crystal	method	compression modulus [GPa]
alpha-V₃S	DFT-r2SCAN	213